Simulation summary

Within r²SCAN+rVV10, NaLi6Be4Mo9Si14N36 (space group Amm2) is found to have a weighted surface energy of the Wulff shape of 1.16 J/m^2, a percentage area of the main crystallographic form in the equilibrium habit of 74 %, a flatness of the equilibrium crystal shape of 5.21, a crystal elongation from the Wulff construction of 1.04, a sphericity of the Wulff shape of 0.59 and a 5 nm particle formation energy of -1.043 eV atom⁻¹.
Within r²SCAN+rVV10, Cu<sub>2</sub>BaSb<sub>2</sub> (space group P4/nmm) is found to have a weighted surface energy of the Wulff shape of 0.764 J/m^2, a flatness of the equilibrium crystal shape of 1, a crystal elongation from the Wulff construction of 1.05, a sphericity of the Wulff shape of 0.95 and a 5 nm particle formation energy of -0.417 eV atom⁻¹.